Computed values

[PET-OMAD-S (machine-learned potential)] rock-salt LaSe: cell volume V (Z = 4) = 218.2 Å³, volume per atom = 27.27 Å³
[GGA-PBEsol] O1 S1 Se2 Si2 (space group No. 5): unit-cell volume = 263.2 Å³, number of formula units Z = 2
[LDA] In4Te2SeS (space group P3m1): cell volume V = 244.4 Å³, number of formula units Z = 1
[MACE-MPA-0 (machine-learned potential)] Rb1 S2 Sb1 (space group No. 2): unit cell volume = 514.5 Å³, number of formula units Z = 4
[r²SCAN] O3-NaScO₂: cell volume V (hexagonal axes, Z = 3) = 140.1 Å³
[SevenNet-0 (machine-learned potential)] Pt2NiCu3 (space group Cm): volume of the unit cell = 156.3 Å³, number of atoms in the cell = 12
[r2SCAN+rVV10] BaBe8As2P4 (space group Immm): conventional cell volume (Z = 2) = 455.7 Å³, volume per atom = 15.19 Å³
[r2SCAN+D4+SOC] laitakarite (Bi₄Se₃): unit-cell volume (hexagonal axes) = 648.4 Å³, number of atoms in the cell = 21, volume per atom = 30.88 Å³
[r2SCAN+rVV10] K4 Pa3 Te8 Zr1 (space group No. 166): unit-cell volume (hexagonal axes, Z = 3) = 1647 Å³
[optB88-vdW] Ag7PbP3S12 (space group P21/c): volume of the unit cell = 2017 Å³, number of atoms in the cell = 92
[PET-OMat-S (machine-learned potential)] Al4 Ga1 In1 N6 (space group No. 156): volume of the unit cell = 139.9 Å³, number of atoms in the cell = 12
[GGA-PBEsol] NbRu2Cu (space group P4/mmm): volume of the unit cell (Z = 1) = 54.97 Å³
[GGA-PBEsol] L11 NiCu (space group R-3m): unit cell volume (hexagonal axes, 6 atoms) = 64.65 Å³
[HSE] Mo2 Ta1 V1 (space group No. 65): unit cell volume (8 atoms) = 123.3 Å³
[r²SCAN] Hf1 Ir1 Mn1 Rh1 (space group No. 216): unit cell volume = 251.9 Å³, number of formula units Z = 4
[r²SCAN] Al3 Cu3 Ni2 (space group No. 12): conventional cell volume (16 atoms) = 195.5 Å³
[LDA] Nb1 Si1 Ta1 (space group No. 156): volume of the unit cell = 50.45 Å³, number of atoms in the cell = 3, volume per atom = 16.82 Å³
[r²SCAN] Cu1 Zn1 (space group No. 59): volume of the unit cell = 50.10 Å³, number of formula units Z = 2, volume per atom = 12.52 Å³
[r²SCAN] L12 YPt3 (space group Pm-3m): unit cell volume = 68.92 Å³, number of atoms in the cell = 4
[revTPSS] Al2 Be1 O4 (space group No. 62): unit cell volume (28 atoms) = 230.7 Å³
[PBE+D3] Mg3ZnO4 (space group P4/mmm): cell volume = 76.19 Å³, number of formula units Z = 1
[r²SCAN] Pb4La3BiO14 (space group C2): unit cell volume (Z = 2) = 666.6 Å³, volume per atom = 15.15 Å³
[GGA-PBEsol] thortveitite-type In₂Si₂O₇: cell volume V = 265.2 Å³, number of atoms in the cell = 22, volume per atom = 12.06 Å³
[r²SCAN] SrLa2Si2S2 (space group R-3m): conventional cell volume (hexagonal axes) = 515.1 Å³, number of formula units Z = 3